At the r²SCAN+rVV10 level, TiMoAl₆ in P4/mmm, No. 123 shows a r2SCAN+rVV10 work of adhesion to MgO(001) of 0.74 J/m² and a r2SCAN+rVV10 wetting ratio with MgO(001) of 0.19.
According to r²SCAN+rVV10, NbRhSb in F-43m, No. 216 has a r2SCAN+rVV10 work of adhesion to MgO(001) of 0.88 J/m², an interfacial energy with MgO(001) (r2SCAN+rVV10) of 1.71 J/m² and a r2SCAN+rVV10 wetting ratio with MgO(001) of 0.33.
At the r²SCAN+rVV10 level, Zr5Ge3 in P63/mcm shows a r2SCAN+rVV10 work of adhesion to MgO(001) of 1.15 J/m² and a r2SCAN+rVV10 wetting ratio with MgO(001) of 0.26.